Calculated properties

When a Hg monovacancy (V_Hg) in ordered Hg0.25Cd0.75S (#215) is calculated with r2SCAN+rVV10 with HSE06 band edges (remark: further charges may be stable), the N_unpaired (q = +4) is 0.00, the N_unpaired (q = +2) is 0.00, the N_unpaired (q = -1) is 1 and the N_unpaired (q = -2) is 0.00. We ran r2SCAN meta-GGA on Ca3Al2TiO8 (P21) and found that its average electron effective mass is 2.10 m_e. We ran r2SCAN meta-GGA on Ag2GaBO4 (I-4) (remark: signs depend on the cell's orientation) and found that its electro-optic tensor element r63 is 3.99 pm/V, its electro-optic tensor element r41 is 3.13 pm/V, its electro-optic tensor element r13 is 1.40 pm/V and its electro-optic tensor element r51 is 0.99 pm/V. When S8ScTi4 (#166) is calculated with r2SCAN meta-GGA, the V/N is 19.0 A^3/atom. When CoSnTcTi (#216) is calculated with HSE06 hybrid DFT, the maximum absolute site-projected moment within Co spheres is 1.43 Bohr magnetons and the maximum absolute site-projected moment within Ti spheres is 0.13 Bohr magnetons. When Mg2FeSbO6 (R3) is calculated with r2SCAN+U, the elastic shear modulus is 96.7 GPa, the E is 246 GPa, the transverse contraction ratio is 0.27, the ρ_calc is 5.06 g/cc, the inverse volume compressibility is 179 GPa and the universal anisotropy index A^U is 0.05. We ran r2SCAN meta-GGA on Ba2PtSn2 (C2/m) and found that its N(E_F) is 0.51 per eV per atom. We ran HISS on CdMgNSc (#10) and found that its N(E) within ~0.4 eV of E_F is 0.265 states/eV per atom. When LaScNi17 (R3m) is calculated with r2SCAN with spin–orbit coupling, the magnetic polarization J (spin only) is 0.45 T. When Mg3NbPt12 (#123) is calculated with r2SCAN meta-GGA, the intraband plasma frequency is 4.02 eV, the rms electron group velocity at E_F is 3.61 ×10⁵ m/s, the bulk resistivity × electron mean free path is 12.0 ×10⁻¹⁶ Ω m², the minimum plasma frequency is 3.14 eV, the ħω_p (max) is 4.40 eV and the electrical resistivity times electron mean free path (ρ·λ) for transport along the best axis is 10.0 ×10⁻¹⁶ Ω m². When TmNiO3 (P21/c) is calculated with r2SCAN+U, the elastic constant C44 is 118 GPa, the elastic constant C55 is 82.4 GPa, the elastic constant C66 is 107 GPa, the elastic constant C15 is -0.7 GPa, the elastic constant C25 is -4.4 GPa and the elastic constant C35 is 7.9 GPa. We ran r2SCAN+U shifted to the HSE06 gap on MgNi2O4 (Cm) and found that its computed absorption onset relative to the band gap is 0.38 eV, its direct absorption onset at α = 10 μm⁻¹ is 2.00 eV, its direct contribution to the absorption coefficient at 589 nm is 13 per μm and its limiting efficiency of a 0.5-micrometre-thick solar cell based on the direct absorption spectrum is 20.6 %.